Simulation summary

Crystal  Symmetry  System  Method  Remark  Result
monoclinic CsAlSe3  Cc  biaxially strained by +1.6% in the (001) plane  r²SCAN  without LO-TO splitting  highest phonon wavenumber at q = 0 (without LO–TO splitting) 404 cm^-1
tetragonal MgGa2Te4  I-42m  evaluated at temperature T = 300 K  r²SCAN+rVV10  -  frequency ω at which the normalized cumulative κL reaches 50% 38 cm^-1; frequency ω at which the normalized cumulative κL reaches 90% 73 cm^-1